## Pt<sub>2</sub>SnO<sub>6</sub> [C2/m, #12]
r²SCAN+rVV10 shifted to the HSE06 gap results
refractive index (589 nm, 41° from c): 2.12
refractive index for 589 nm light polarised at an angle of 43° to the a-axis: 2.63
refractive index for 589 nm light polarised parallel to the b-axis: 2.67

## MnSb<sub>3</sub>(PO<sub>4</sub>)<sub>6</sub> [P1, #1]
r²SCAN+U results
energy above hull (E<sub>hull</sub>): 0.0 meV atom⁻¹
density: 3.71 g/cm^3
formation enthalpy with spin-orbit coupling: -2.167 eV per atom

## Ba<sub>3</sub>PuTe<sub>4</sub> [Cmmm, #65]
r²SCAN+rVV10 results
magnetic moment per atom: 0.73 μ_B/atom

## SnSbO4 [I41md]
r2SCAN results
maximum ρλ over the transport axes: 150 ×10⁻¹⁶ Ω m²

## YCoH<sub>4</sub> [Cmcm, #63]
r2SCAN results
energy above hull (E<sub>hull</sub>): 0.0 meV atom⁻¹
cohesive energy of the solid: 3.56 eV per atom
density: 5.11 g/cm^3

## stannite CuZn<sub>2</sub>GaS<sub>4</sub>, aluminum replacing zinc, in the growth environment that most promotes this defect
r²SCAN with HSE06 band edges results
defect formation energy E^f for a mid-gap Fermi level: 0.30 eV

## Rb<sub>2</sub>PbBr<sub>4</sub> [Pbca, #61]
r²SCAN+rVV10 results
density: 4.25 g/cm^3
decomposition energy ΔE<sub>d</sub> (compound minus competing phases): 39 meV atom⁻¹
cohesive energy of the solid: 3.10 eV per atom

## CaZn<sub>2</sub>O<sub>3</sub> [P3m1, #156], at 3 GPa
PBEsol results
volume change: -2.490 %

## Ba<sub>6</sub>Sn<sub>2</sub>OS [P2<sub>1</sub>/c, #14]
r2SCAN results
cell volume per atom: 37.3 A^3/atom

## NbO [Pm-3m, #221], uniaxially strained by +1% along [111], zero transverse strain
r2SCAN results
density of states N(E) averaged over approximately E<sub>F</sub> ± 0.2 eV: 0.337 states/eV per atom
Drude ħω_p (rms average over x, y and z): 5.282 eV
intraband plasma frequency ω<sub>p</sub> (E ∥ ab): 5.285 eV
Drude plasma energy ħω_p along the c axis: 5.276 eV
direction-averaged resistivity scaling figure of merit (ρ<sub>0λ</sub>): 11.38 10⁻¹⁶ Ω m²
resistivity–mean free path product in the basal plane: 11.41 10⁻¹⁶ Ω m²

## MnScTiO5 [Pbam]
r²SCAN+U results
magnetic moment per atom: 0.00 μ_B/atom

## Li<sub>2</sub>PdPb [F-43m, #216]
r2SCAN results
Li–Li nearest-neighbor distance: 2.80 angstrom
minimum lithium–palladium bond distance d<sub>min</sub>: 2.80 angstrom
minimum palladium–lead bond distance d<sub>min</sub>: 2.80 angstrom

## ScAl<sub>5</sub>N<sub>6</sub> [P-4m2, #115]
PET-OMat-S (machine-learned potential) results
min. optical phonon freq. at Γ (imag. as negative): 127.1 1/cm
orientation-averaged phonon thermal conductivity at 300 K: 102.8 W/m-K
300 K lattice thermal conductivity (LTC) transverse to the c axis: 128.5 W/m-K
c-axis κ<sub>lat</sub> at 300 K: 51.48 W/m-K
average lattice thermal conductivity of the isotopically pure crystal at 300 K: 102.9 W/m-K

## HfO2 [Pca21], Si on Hf's site next to Ti on Hf's site
HSE06 results
remark: the host may rearrange around Si_Hf–Ti_Hf(+2)
total magnetisation (charge state +2): 2 Bohr magnetons

## Fm-3m Co(111) on P-3m1 La2O3(0001)
r²SCAN+rVV10 results
remark: this method failed a lab check: work of separation
work of interfacial separation: 1.34 J/m2

## Ba<sub>2</sub>HgS<sub>3</sub> [Pnma, #62], (100) surface, Ba termination above S (out of HgS), Ba, S, Hg (out of HgS) and S, from the bulk band edges
HSE06 results
surface EA: 1.09 eV